First-principles data

compound & symmetry & theory & maximum on-site magnetic moment [μB] & magnetisation μ$_{0M}$ [T] & magnitude of the spin polarisation of the Fermi-level density of states [%] & energy of the lowest non-ferromagnetic order relative to the ferromagnetic state [meV per magnetic atom] \\
\hline
Mn3CoRu4 & P-3m1 & DFT (r2SCAN) & 3.43 & 0.00 & 0.00 & -188 \\